Simulation summary

La2GeI2(0001)/SrTiO3(110) heterojunction by r2SCAN+rVV10 with HSE06 band edges → valence band discontinuity ΔEv (positive if higher in La2GeI2) 1.95 eV, conduction band discontinuity ΔEc (positive if higher in La2GeI2) -0.75 eV
ZnO(10-10)/Ag2O(100) heterojunction by r2SCAN+rVV10 with HSE06 band edges → valence band discontinuity ΔEv (positive if higher in ZnO) -0.399 eV, conduction band discontinuity ΔEc (positive if higher in ZnO) 1.09 eV
hexagonal GaN(0001)A/rhombohedral MoS2(0001) heterojunction by r2SCAN+rVV10 with HSE06 band edges → valence band discontinuity ΔEv (positive if higher in GaN) -2.01 eV, conduction band discontinuity ΔEc (positive if higher in GaN) -0.219 eV
CaAgP(10-10)/cubic GeTe(111) heterojunction by r2SCAN+rVV10 with HSE06 band edges → valence band discontinuity ΔEv (positive if higher in CaAgP) -0.224 eV, conduction band discontinuity ΔEc (positive if higher in CaAgP) -0.364 eV
LiF(100)/PtP2(100) heterojunction by r2SCAN+rVV10 with HSE06 band edges → valence band discontinuity ΔEv (positive if higher in LiF) -3.61 eV, conduction band discontinuity ΔEc (positive if higher in LiF) 6.48 eV
Amm2 BaTiO3(010) on Immm Sr2PdO3(001) by r2SCAN+rVV10 with HSE06 band edges → valence band discontinuity ΔEv (positive if higher in BaTiO3) -2.09 eV, conduction band discontinuity ΔEc (positive if higher in BaTiO3) -0.61 eV
P21/c XeF4(11-1) on R-3m SnSb2Te4(0001) by r2SCAN+rVV10 with HSE06 band edges → valence band discontinuity ΔEv (positive if higher in XeF4) -4.36 eV, conduction band discontinuity ΔEc (positive if higher in XeF4) 0.0664 eV
BeO(10-10)/AlInN2(110) [wurtzite (10-10)] heterojunction by r2SCAN+rVV10 with HSE06 band edges → valence band discontinuity ΔEv (positive if higher in BeO) -2.72 eV, conduction band discontinuity ΔEc (positive if higher in BeO) 4.36 eV
Pnma CaZrO3(001) on F-43m CdS(110) by r2SCAN+rVV10 with HSE06 band edges → valence band discontinuity ΔEv (positive if higher in CaZrO3) -1.35 eV, conduction band discontinuity ΔEc (positive if higher in CaZrO3) 2.17 eV
Si2N2O(010)/YPtSb(100) heterojunction by r2SCAN+rVV10 with HSE06 band edges → valence band discontinuity ΔEv (positive if higher in Si2N2O) -3.02 eV, conduction band discontinuity ΔEc (positive if higher in Si2N2O) 2.99 eV
HfS3(001)/GaAs(110) heterojunction by r2SCAN+rVV10 with HSE06 band edges → valence band discontinuity ΔEv (positive if higher in HfS3) -1.24 eV, conduction band discontinuity ΔEc (positive if higher in HfS3) -0.611 eV
LaYO3(110)/BiTaO4(010) heterojunction by r2SCAN+rVV10 with HSE06 band edges → valence band discontinuity ΔEv (positive if higher in LaYO3) -0.08 eV, conduction band discontinuity ΔEc (positive if higher in LaYO3) 2.06 eV
Xe(100)/BAsO4(100) heterojunction by r2SCAN+rVV10 with HSE06 band edges → valence band discontinuity ΔEv (positive if higher in Xe) 3.05 eV, conduction band discontinuity ΔEc (positive if higher in Xe) 3.28 eV
TlF(100)/GeAsSe(001) heterojunction by r2SCAN+rVV10 with HSE06 band edges → valence band discontinuity ΔEv (positive if higher in TlF) -0.18 eV, conduction band discontinuity ΔEc (positive if higher in TlF) 1.04 eV
AgGaS2(101)/CuGaSe2(101) heterojunction by r2SCAN+rVV10 (remark: not checked against measurements) → valence band discontinuity ΔEv (positive if higher in AgGaS2) -0.93 eV, conduction band discontinuity ΔEc (positive if higher in AgGaS2) 0.07 eV
P63mc InN(11-20) on I41/amd NbBO4(100) by r2SCAN+rVV10 with HSE06 band edges → valence band discontinuity ΔEv (positive if higher in InN) 2.06 eV, conduction band discontinuity ΔEc (positive if higher in InN) -1.56 eV
V2O5(001)/KAuO2(011) heterojunction by r2SCAN+rVV10 with HSE06 band edges → valence band discontinuity ΔEv (positive if higher in V2O5) -1.68 eV, conduction band discontinuity ΔEc (positive if higher in V2O5) -1.75 eV
R-3c TeO3(01-12) on Cmc21 Si2N2O(110) by r2SCAN+rVV10 with HSE06 band edges → valence band discontinuity ΔEv (positive if higher in TeO3) -0.41 eV, conduction band discontinuity ΔEc (positive if higher in TeO3) -3.91 eV
BaZrN2(001)/AgIn5Se8(001) heterojunction by r2SCAN+rVV10 with HSE06 band edges → valence band discontinuity ΔEv (positive if higher in BaZrN2) 1.27 eV, conduction band discontinuity ΔEc (positive if higher in BaZrN2) 2.07 eV
MgAl2C2(0001)/SrNb2O6(101) heterojunction by r2SCAN+rVV10 with HSE06 band edges → valence band discontinuity ΔEv (positive if higher in MgAl2C2) 3.84 eV, conduction band discontinuity ΔEc (positive if higher in MgAl2C2) 1.86 eV
Pm-3m SrTiO3(110) on I41/amd ScVO4(101) by r2SCAN+rVV10 with HSE06 band edges → valence band discontinuity ΔEv (positive if higher in SrTiO3) 0.33 eV, conduction band discontinuity ΔEc (positive if higher in SrTiO3) -0.47 eV
K2Pt(110)/InAs(110) heterojunction by r2SCAN+rVV10 with HSE06 band edges → valence band discontinuity ΔEv (positive if higher in K2Pt) -0.69 eV, conduction band discontinuity ΔEc (positive if higher in K2Pt) 0.84 eV
R-3m B(10-11) on I-42d CuPN2(100) by r2SCAN+rVV10 with HSE06 band edges → valence band discontinuity ΔEv (positive if higher in B) 1.27 eV, conduction band discontinuity ΔEc (positive if higher in B) 0.03 eV
Amm2 BaTiO3(100) on P63/mmc MoSe2(0001), fit 2 by r2SCAN+rVV10 with HSE06 band edges → valence band discontinuity ΔEv (positive if higher in BaTiO3) -1.80 eV, conduction band discontinuity ΔEc (positive if higher in BaTiO3) 0.314 eV